Simulation summary

Within r²SCAN+rVV10 shifted to the HSE06 gap, ordered Sn<sub>0.75</sub>Ge<sub>0.25</sub>Se (#6) is found to have a refractive index n (λ → ∞) of 3.77, an ε<sub>∞</sub> of 14.2, a n(589 nm) of 5.19, a Δn (long-wavelength limit) of 0.197, a Δn at 589 nm of 0.814 and a direct optical absorption onset E<sub>onset</sub> at 1 μm⁻¹ of 1.46 eV.
Within r²SCAN+U shifted to the HSE06 gap, Mn<sub>12</sub>O<sub>7</sub>F<sub>17</sub> (#1) is found to have a refractive index n (λ → ∞) of 2.02, an ε<sub>∞</sub> of 4.07, a n(589 nm) of 2.10, a Δn (long-wavelength limit) of 0.603, a Δn at 589 nm of 0.637 and a direct optical absorption onset E<sub>onset</sub> at 1 μm⁻¹ of 1.68 eV.
Within r²SCAN shifted to the HSE06 gap, KNa<sub>2</sub>BN<sub>2</sub> (#139) is found to have a refractive index n (λ → ∞) of 1.75, an ε<sub>∞</sub> of 3.08, a n(589 nm) of 1.79, a Δn (long-wavelength limit) of 0.187, a Δn at 589 nm of 0.202 and an Abbe's number of 28.
Within r²SCAN shifted to the HSE06 gap, RbCaZrF<sub>7</sub> (#63) is found to have a refractive index n (λ → ∞) of 1.45, an ε<sub>∞</sub> of 2.11, a n(589 nm) of 1.46, a Δn (long-wavelength limit) of 0.011, a Δn at 589 nm of 0.011 and an Abbe's number of 90.
CdI2-type HfS<sub>2</sub> was studied in r²SCAN+rVV10 shifted to the HSE06 gap, where its refractive index n (λ → ∞) equals 2.75, its ε<sub>∞</sub> equals 7.59, its n(589 nm) equals 3.07, its Δn (long-wavelength limit) equals 0.363, its Δn at 589 nm equals 0.489 and its direct optical absorption onset E<sub>onset</sub> at 1 μm⁻¹ equals 2.78 eV. When it is measured, the refractive index is 2.49 and the electronic permittivity is 5.3 (CdI2 type, in the basal plane, 298 K, infrared reflectance).
Within r²SCAN shifted to the HSE06 gap, RbKRuO4 (P21/m) is found to have a refractive index n (λ → ∞) of 1.79, an ε<sub>∞</sub> of 3.21, a n(589 nm) of 1.86, a Δn (long-wavelength limit) of 0.047, a Δn at 589 nm of 0.047 and a direct optical absorption onset E<sub>onset</sub> at 1 μm⁻¹ of 2.74 eV.
KPt2S3 (R-3m) was studied in r²SCAN shifted to the HSE06 gap, where its refractive index n (λ → ∞) equals 2.73, its ε<sub>∞</sub> equals 7.47, its n(589 nm) equals 3.21, its Δn (long-wavelength limit) equals 0.627, its Δn at 589 nm equals 0.808 and its direct optical absorption onset E<sub>onset</sub> at 1 μm⁻¹ equals 2.15 eV.
LaSb<sub>3</sub>Se<sub>6</sub> (#11) was studied in r²SCAN+rVV10 shifted to the HSE06 gap, where its refractive index n (λ → ∞) equals 3.41, its ε<sub>∞</sub> equals 11.6, its n(589 nm) equals 4.19, its Δn (long-wavelength limit) equals 0.240, its Δn at 589 nm equals 0.554 and its direct optical absorption onset E<sub>onset</sub> at 1 μm⁻¹ equals 1.53 eV.